Computed values

Crystal	Space group	Method	Result
gallium phosphide	-	DFT-r2SCAN	cell volume V 161.7 Å³; number of atoms in the cell 8; volume per atom 20.22 Å³
S4SnTi	P222_1, No. 17	SOGGA	cell volume V (Z = 2) 296.5 Å³; volume per atom 24.71 Å³